Simulation summary

ordered ZnTe0.8S0.2 [Imm2, #44]
functional: r2SCAN+rVV10
per cent change in a-axis length for a unit-cell volume change of 1 per cent: 0.34
percent change in lattice parameter b per 1% change in volume: 0.32
percent expansion of the c axis for 1% volume expansion: 0.35

ordered Mg0.5Zn0.5Se [P-4m2, #115]
functional: r2SCAN+rVV10
per cent change in a-axis length for a unit-cell volume change of 1 per cent: 0.35
percent expansion of the c axis for 1% volume expansion: 0.30